Simulation summary

CoIrZn (I4mm) was studied in r²SCAN + SOC, where its magnetic anisotropy constant equals 20.4 MJ/m³, its magnetic anisotropy energy equals 4.9 meV per magnetic atom, its magnetic anisotropy field equals 70 T, its magnetic hardness parameter equals 6.91, its bound on the energy product equals 107 kJ/m³ and its spin magnetisation equals 0.73 T.
Within r²SCAN + SOC, CrSO4 (Cmcm) is found to have a magnetic anisotropy constant of 0.26 MJ/m³ and a magnetic anisotropy energy of 0.12 meV per magnetic atom.
Within r²SCAN + SOC, ScCo4In (P6_3mc) is found to have a magnetic anisotropy constant of 0.53 MJ/m³, a magnetic anisotropy energy of 0.069 meV per magnetic atom, a magnetic anisotropy field of 1.4 T, a magnetic hardness parameter of 0.88, a bound on the energy product of 169 kJ/m³ and a spin magnetisation of 0.92 T.
CaMnIn2Cl6 (R-3) was studied in r²SCAN + SOC, where its magnetic anisotropy constant equals -0.021 MJ/m³ and its magnetic anisotropy energy equals -0.035 meV per magnetic atom.